First-principles data

## Ga2V2O7 (C2/c)
r²SCAN+U results
electron effective mass mn* (density of states): 4.2 m₀
NC (300 K): 2.2e+20 cm^-3
energy distance to the next-lowest conduction band with the same spin orientation: 0.00 eV
energy of the opposite-spin conduction band minimum above the CBM: 0.90 eV
effective mass (holes): 4.1 m₀
DOS effective mass m*_DOS (holes): 2.6 m₀

## V2P3O10 (P21/m, no. 11)
r²SCAN+U results
electron effective mass mn* (density of states): 11 m₀
NC (300 K): 9.4e+20 cm^-3
energy distance to the next-lowest conduction band with the same spin orientation: 1.88 eV
effective mass (holes): 6.6 m₀
DOS effective mass m*_DOS (holes): 7.1 m₀
NV (300 K): 4.7e+20 cm^-3